DFT results

[r2SCAN meta-GGA] Sc3Ga2Al4 (C2/m): elastic constant (C44) = 79.1 GPa, elastic constant (C55) = 55.8 GPa, elastic constant (C66) = 76.9 GPa, elastic constant (C15) = -10.9 GPa, elastic constant (C25) = -0.1 GPa, elastic constant (C35) = -22.4 GPa
[r2SCAN meta-GGA] AgZnAl14 (Amm2): elastic constant (C11) = 144 GPa, elastic constant (C12) = 63.7 GPa, elastic constant (C13) = 63.5 GPa, elastic constant (C22) = 145 GPa, elastic constant (C23) = 70.3 GPa, elastic constant (C33) = 143 GPa
[r2SCAN meta-GGA] Sr2CuRh3O8 (Cm): elastic constant (C46) = -6.2 GPa
[r2SCAN meta-GGA] HoPtSb (F-43m): elastic constant (C11) = 182 GPa, elastic constant (C12) = 76.4 GPa, elastic constant (C44) = 56.6 GPa
[r2SCAN meta-GGA] vaterite-type YBO3 (C2/c): elastic constant (C11) = 273 GPa, elastic constant (C12) = 98.5 GPa, elastic constant (C13) = 128 GPa, elastic constant (C22) = 271 GPa, elastic constant (C23) = 131 GPa, elastic constant (C33) = 342 GPa
[r2SCAN meta-GGA] Ru2Al9 (P2_1/c): elastic constant (C46) = -4.9 GPa
[r2SCAN meta-GGA] Y4TiIr5 (P4/mmm): elastic constant (C11) = 223 GPa, elastic constant (C12) = 101 GPa, elastic constant (C13) = 118 GPa, elastic constant (C33) = 267 GPa, elastic constant (C44) = 58.4 GPa, elastic constant (C66) = 52.5 GPa
[r2SCAN+rVV10] BaTe2 (C2/m): elastic constant (C46) = -0.4 GPa
[r2SCAN meta-GGA] Ag5(BF4)2F4 (P-1): elastic constant (C44) = 12.1 GPa, elastic constant (C55) = 10.2 GPa, elastic constant (C66) = 11.5 GPa, elastic constant (C14) = 2.1 GPa, elastic constant (C15) = 1.5 GPa, elastic constant (C16) = 7.0 GPa
[r2SCAN meta-GGA] VPd2Pt3 (P2_1/m): elastic constant (C44) = 117 GPa, elastic constant (C55) = 65.6 GPa, elastic constant (C66) = 126 GPa, elastic constant (C15) = 2.7 GPa, elastic constant (C25) = 6.6 GPa, elastic constant (C35) = 3.2 GPa
[r2SCAN+U] CuNi9O10 (P-1): elastic constant (C11) = 352 GPa, elastic constant (C12) = 141 GPa, elastic constant (C13) = 150 GPa, elastic constant (C22) = 311 GPa, elastic constant (C23) = 152 GPa, elastic constant (C33) = 336 GPa
[r2SCAN meta-GGA] Ca2Rh2Ga3 (C2/m): elastic constant (C11) = 93.3 GPa, elastic constant (C12) = 50.7 GPa, elastic constant (C13) = 46.6 GPa, elastic constant (C22) = 149 GPa, elastic constant (C23) = 90.3 GPa, elastic constant (C33) = 134 GPa
[r2SCAN meta-GGA] YIrGa4 (Cmcm): elastic constant (C11) = 174 GPa, elastic constant (C12) = 61.3 GPa, elastic constant (C13) = 91.6 GPa, elastic constant (C22) = 200 GPa, elastic constant (C23) = 64.6 GPa, elastic constant (C33) = 134 GPa
[r2SCAN meta-GGA] ScCuGe (P6_3mc): elastic constant (C11) = 224 GPa, elastic constant (C12) = 85.5 GPa, elastic constant (C13) = 54.2 GPa, elastic constant (C33) = 181 GPa, elastic constant (C44) = 84.0 GPa
[r2SCAN meta-GGA] Sr3B6O11F2 (P21): elastic constant (C46) = 14.4 GPa
[r2SCAN+rVV10] Sr4Bi2O (P2_1/m): elastic constant (C46) = -3.2 GPa
[r2SCAN meta-GGA] Nb3V3Sb2 (R32): elastic constant (C11) = 284 GPa, elastic constant (C12) = 121 GPa, elastic constant (C13) = 133 GPa, elastic constant (C33) = 278 GPa, elastic constant (C44) = 97.8 GPa, elastic constant (C14) = 22.3 GPa
[r2SCAN+rVV10] C6H10N2S2 (C2/c): elastic constant (C11) = 23.7 GPa, elastic constant (C12) = 11.2 GPa, elastic constant (C13) = 8.7 GPa, elastic constant (C22) = 26.9 GPa, elastic constant (C23) = 10.6 GPa, elastic constant (C33) = 20.1 GPa
[r2SCAN+U] YTiSi2O7 (C2): elastic constant (C44) = 67.0 GPa, elastic constant (C55) = 93.7 GPa, elastic constant (C66) = 66.4 GPa, elastic constant (C15) = -14.4 GPa, elastic constant (C25) = 40.2 GPa, elastic constant (C35) = 8.8 GPa
[r2SCAN+rVV10] potassium phthalimide (P2_1/c): elastic constant (C46) = -0.2 GPa
[r2SCAN meta-GGA] Sr2AgGa2 (C2/m): elastic constant (C11) = 44.3 GPa, elastic constant (C12) = 31.7 GPa, elastic constant (C13) = 4.3 GPa, elastic constant (C22) = 71.5 GPa, elastic constant (C23) = 26.0 GPa, elastic constant (C33) = 49.2 GPa
[r2SCAN meta-GGA] CoP (Pnma): elastic constant (C44) = 109 GPa, elastic constant (C55) = 143 GPa, elastic constant (C66) = 121 GPa
[r2SCAN meta-GGA] Y3Zn3Al2 (Cmcm): elastic constant (C11) = 123 GPa, elastic constant (C12) = 69.5 GPa, elastic constant (C13) = 34.2 GPa, elastic constant (C22) = 97.7 GPa, elastic constant (C23) = 51.5 GPa, elastic constant (C33) = 129 GPa
[r2SCAN meta-GGA] NbMnP2 (Pnma): elastic constant (C11) = 201 GPa, elastic constant (C12) = 82.4 GPa, elastic constant (C13) = 70.4 GPa, elastic constant (C22) = 304 GPa, elastic constant (C23) = 93.5 GPa, elastic constant (C33) = 248 GPa
[r2SCAN meta-GGA] MnRh5B2 (Immm): elastic constant (C11) = 297 GPa, elastic constant (C12) = 132 GPa, elastic constant (C13) = 205 GPa, elastic constant (C22) = 424 GPa, elastic constant (C23) = 148 GPa, elastic constant (C33) = 300 GPa
[r2SCAN+rVV10] CuAs2F8 (C2/m) (remark: elastically unstable): elastic constant (C44) = -1.0 GPa, elastic constant (C55) = 19.6 GPa, elastic constant (C66) = -2.8 GPa, elastic constant (C15) = -0.3 GPa, elastic constant (C25) = 7.7 GPa, elastic constant (C35) = 0.8 GPa
[r2SCAN meta-GGA] cesium sulfamate (P2_1/c): elastic constant (C11) = 39.2 GPa, elastic constant (C12) = 16.1 GPa, elastic constant (C13) = 10.4 GPa, elastic constant (C22) = 38.0 GPa, elastic constant (C23) = 6.3 GPa, elastic constant (C33) = 20.7 GPa
[r2SCAN meta-GGA] K3Sc(PO4)2 (P-3): elastic constant (C15) = 7.5 GPa
[r2SCAN meta-GGA] TiAl12 (Im-3): elastic constant (C11) = 134 GPa, elastic constant (C12) = 59.5 GPa, elastic constant (C44) = 21.2 GPa
[r2SCAN meta-GGA] YCo2AsN (Cmcm): elastic constant (C44) = 80.9 GPa, elastic constant (C55) = 102 GPa, elastic constant (C66) = 78.0 GPa
[r2SCAN meta-GGA] PrMoO4Br (P-1): elastic constant (C44) = 7.8 GPa, elastic constant (C55) = 25.1 GPa, elastic constant (C66) = 10.2 GPa, elastic constant (C14) = 4.7 GPa, elastic constant (C15) = 4.1 GPa, elastic constant (C16) = -7.7 GPa
[r2SCAN+U] NaVH3BP2O10 (C2/c): elastic constant (C44) = 64.4 GPa, elastic constant (C55) = 36.3 GPa, elastic constant (C66) = 45.3 GPa, elastic constant (C15) = 2.2 GPa, elastic constant (C25) = -22.4 GPa, elastic constant (C35) = -21.3 GPa